First-principles data

Crystal, Space group, Method, Result
rhombohedral ScGaAl₂O₆, R3, revPBE, unit cell volume (hexagonal axes) 302.9 Å³; number of formula units Z 3
monoclinic GaAlS₃, Cc, r2SCAN+rVV10, unit cell volume 429.0 Å³; number of formula units Z 4; volume per atom 21.45 Å³
trigonal KMgBiCl₆, P312, r2SCAN meta-GGA, unit cell volume (Z = 1) 272.4 Å³; volume per atom 30.27 Å³
monoclinic VO₂, C2/m, HSE06 hybrid DFT, unit cell volume 185.5 Å³; number of formula units Z 6; volume per atom 10.31 Å³
monoclinic Sr₅CaAg₄Hg₂, C2/m, DFT (PBEsol), unit cell volume 676.0 Å³; number of formula units Z 2
tetragonal Y₃Sb, P4₂/n, DFT (PBEsol), unit cell volume (Z = 8) 917.1 Å³
Ta2VCo3, P63/mmc, GAM, unit cell volume 158.0 Å³; number of atoms in the cell 12
rhombohedral La₂GeBr₂, R3̄m, rVV10, "unit cell volume (hexagonal axes, 15 atoms) 506.8 Å³"
tetragonal PtZn₃, P4/mmm, DFT (PBEsol), unit cell volume (4 atoms) 56.64 Å³; volume per atom 14.16 Å³
orthorhombic Na₂CuBe₃P₃, Imm2, DFT (PBE), unit cell volume 268.9 Å³; number of formula units Z 2
HgIn2S4, Fd-3m, revTPSS, unit cell volume (56 atoms) 1318 Å³; volume per atom 23.54 Å³
Hf2Nb3V3S12, P1, r2SCAN meta-GGA, unit cell volume 409.1 Å³; number of atoms in the cell 20